Computed values

Formula & Symmetry & System & Functional & Result & experiment \\
\hline
tetragonal Cs5 F11 Fe2 K2 & I4mm & - & r2SCAN+U & density 4.30 g cm⁻³; formation energy with respect to competing phases 29 meV/atom & - \\
trigonal C2 F2 Ti3 & P3̄m1 & - & r2SCAN+rVV10 & density 4.48 g cm⁻³; formation energy with respect to competing phases -27 meV/atom; cohesive energy per atom 6.61 eV per atom; electronic density of states at the Fermi level N(EF) 0.27 per eV per atom & - \\
orthorhombic Au1 La1 Sn1 & Pnma & - & DFT (r2SCAN) & density 9.73 g cm⁻³; formation energy with respect to competing phases 29 meV/atom; cohesive energy per atom 4.47 eV per atom; electronic density of states at the Fermi level N(EF) 0.34 per eV per atom & - \\
La2PtI2 & P-3m1 & - & vdW-DF-cx & density 7.01 g cm⁻³; electronic density of states at the Fermi level N(EF) 0.22 per eV per atom & - \\
hexagonal Be2 Ir3 La1 & P6/mmm & no spin & DFT (r2SCAN) & density 13.49 g cm⁻³; cohesive energy per atom 6.18 eV per atom; electronic density of states at the Fermi level N(EF) 0.491 per eV per atom & - \\
monoclinic Be1 F5 Mg1 Na1 & C2/c & - & DFT (r2SCAN) & density 2.82 g cm⁻³; formation energy with respect to competing phases -10 meV/atom; cohesive energy per atom 4.90 eV per atom & - \\
orthorhombic CoB (cobalt monoboride) & Cmcm & - & DFT-PBE & density 7.42 g cm⁻³; cohesive energy per atom 6.01 eV per atom; electronic density of states at the Fermi level N(EF) 0.35 per eV per atom & CoB (orthorhombic, Pnma): density = 7.32 g/cm³ \\
FeTaO4 & P2/c & - & DFT-PBE & density 7.45 g cm⁻³; formation energy with respect to competing phases 44 meV/atom; cohesive energy per atom 6.40 eV per atom & - \\